Computed values

GdRhSi in Pnma / SevenNet-l3i5 (machine-learned potential) / unit cell volume 222.8 Å³ / number of formula units Z 4
CuAu-I-type PtMn / MACE-MPA-0 (machine-learned potential) (remark: doubtful: it relaxed to a cell whose proportions differ from the given one's by over 8%) / volume of the unit cell 30.02 Å³ / number of atoms in the cell 2
Sr20Ag33 in Cm / r2SCAN+rVV10 / unit cell volume 2928 Å³ / number of atoms in the cell 106
Zn4SnSb in P4/mmm / HISS+SOC / unit cell volume (Z = 1) 130.8 Å³ / volume per atom 21.80 Å³
Cd4Al in Immm / PBEsol / conventional cell volume 202.8 Å³ / number of formula units Z 2
GaBr3 in P21/c / PBE / volume of the conventional unit cell (Z = 4) 706.1 Å³ / volume per atom 44.13 Å³
ZnGaAl in R-3m / PET-OMAD-S (machine-learned potential) / cell volume V (hexagonal axes) 316.8 Å³ / number of atoms in the cell 18
Na2CaCl4 in C2/m / r2SCAN+D3(BJ) / cell volume V 350.3 Å³ / number of atoms in the cell 14
SrTc2O6 in P-31m / r2SCAN / conventional cell volume (9 atoms) 125.2 Å³
Ti2SiGe in Pmmm / PBEsol / unit cell volume (4 atoms) 59.50 Å³
Al3BSb4 in Amm2 / r2SCAN / volume of the conventional unit cell (Z = 2) 425.1 Å³
BaSrS2O8 in P-3m1 / MACE-MPA-0 (machine-learned potential) / unit cell volume 212.4 Å³ / number of formula units Z 1
Hf3N in R-3c / BLYP / volume of the unit cell (hexagonal axes, 24 atoms) 432.4 Å³
ZrCrP in Pnma / PBE / cell volume 179.8 Å³ / number of formula units Z 4
GaInNAs in Pmn21 / r2SCAN / cell volume 149.9 Å³ / number of atoms in the cell 8
KB2PO6 in Cc / r2SCAN / volume of the conventional unit cell (40 atoms) 426.8 Å³ / volume per atom 10.67 Å³
NiSi2 in I4/mcm / PBEsol / unit-cell volume 146.1 Å³ / number of atoms in the cell 12 / volume per atom 12.18 Å³
NaC in Immm / PBEsol / unit cell volume (8 atoms) 140.3 Å³
Cd2HfSnO6 in P4/mmm / MACE-MPA-0 (machine-learned potential) / volume of the unit cell (10 atoms) 134.2 Å³
InAl2N3 in P63mc / PBEsol / conventional cell volume 144.7 Å³ / number of atoms in the cell 12
CeNbO4 in C2/c / r2SCAN / unit cell volume (24 atoms) 326.9 Å³
Ga6P4AsSb in P3m1 / PET-OMAD-S (machine-learned potential) / volume of the conventional unit cell (Z = 1) 261.2 Å³
TaIr in Pm-3m / LDA / volume of the unit cell 31.74 Å³ / number of atoms in the cell 2 / volume per atom 15.87 Å³
NbPd2Al in P4/mmm / r2SCAN / unit cell volume (4 atoms) 60.32 Å³ / volume per atom 15.08 Å³
CsBiS2 in R-3m / PET-OMat-S (machine-learned potential) / unit cell volume (hexagonal axes) 374.8 Å³ / number of formula units Z 3 / volume per atom 31.24 Å³
NaGaSe2 in I-42d / PBE / cell volume V (16 atoms) 446.5 Å³
Si2GeN4 in P21/m / PBE / unit cell volume 158.1 Å³ / number of atoms in the cell 14
W3Re in P2/m / PBEsol / cell volume 61.67 Å³ / number of formula units Z 1
Pb4HgS5 in R-3m / HSE06 / unit-cell volume (hexagonal axes) 759.2 Å³ / number of atoms in the cell 30
IrAgZn4Si2 in P-6m2 / LDA / volume of the conventional unit cell 117.4 Å³ / number of atoms in the cell 8 / volume per atom 14.68 Å³
scheelite-type NaIO4 / HSE06 / unit cell volume 346.3 Å³ / number of atoms in the cell 24
Hf4AlC2As in P-6m2 / MACE-MPA-0 (machine-learned potential) / conventional cell volume 130.0 Å³ / number of atoms in the cell 8